r²SCAN+rVV10 shifted to the HSE06 gap predicts that RbGaZrCl6 (P-31c, no. 163) has a refractive index at 589 nm (across c) of 1.97 and a refractive index at 589 nm (along c) of 1.81.
HSE06 predicts that Na6Mo10O33 (P-1) has a theoretical least direct gap of 4.51 eV and a theoretical band gap with spin-orbit coupling of 4.37 eV.
r²SCAN gives EuY7Si7O24(PO4) (P1, no. 1) a density of 4.18 g/cm³, an energy above competing phases of 35 meV/atom and a cohesive energy of 6.74 eV/atom.
r²SCAN+rVV10 predicts that Ra2MgP2 (Cmc21, no. 36) has an electron density of states mass of 0.22 m_e, an effective density of conduction states at 300 K of 2.5e+18 per cm³, a distance to the next conduction band of 0.49 eV, a hole mass of 0.75 m_e, a hole density of states mass of 0.86 m_e and an effective density of valence states at 300 K of 2e+19 per cm³.